Calculated properties

With r2SCAN with HSE06 band edges, we obtain for an Al_Mg center in MgZrN2 (No. 166) (remark: further charges may be stable) a charge-state transition level (+/0) under the CBM of 0.00 eV.
Calculations on a Ni_Ge center in Ca4GeN4 (No. 14) with DFT-HSE06 yield a charge-state transition level (2+/0) under the CBM of 1.50 eV, a charge-state transition level (0/−) referenced to the VBM of 1.27 eV and a charge-state transition level (0/−) under the CBM of 1.19 eV.
With r2SCAN with HSE06 band edges, we obtain for F on O's site in MgCd3O4 (Pmmm) (site 1e at 0 0.5 0) (remark: further charges may be stable; Its formation energy is below zero at every Fermi level, so either the crystal takes up this defect in bulk, or a competing phase that would limit it isn't listed) a charge-state transition level (+/0) under the CBM of 0.00 eV.
Calculations on a Mg_Ti center in rutile (titanium dioxide) with r2SCAN with HSE06 band edges (remark: further charges may be stable) yield a charge-state transition level (0/2−) under the CBM of 3.20 eV.
With r2SCAN with HSE06 band edges, we obtain for Gd on Ti's site in Ti3O3N2 (Cm) (site 2a at 0.07 0 0.7) (remark: 4f levels left out) a charge-state transition level (3+/−) under the CBM of 1.72 eV.